DFT results

monolayer PtS2 on HfTe2; r2SCAN+rVV10; unrelaxed work of separation 0.244 J/m²; spacing 3.49 Å; work function of the contact 4.87 eV; change of vacuum level on adding the sheet 0.0983 eV